Simulation summary

crystal & symmetry & system & theory & deformation potential constant for holes [eV] \\
\hline
ZnSiSb$_{2}$ & I-42d & temperature: 600, bands: hse06, carriers: holes, doping: 19 & strained cells' levels (r2SCAN, without spin-orbit coupling) & 2.0 \\